Task: estimate the PET-MAD, by classical dynamics at 300 K result for Sn$_4$Y$_{18}$Rb$_3$Se$_{17}$ in #12 (temperature: 1200).
Answer: linear thermal expansion at 300 K in dynamics under a universal potential 14.5 10⁻⁶/K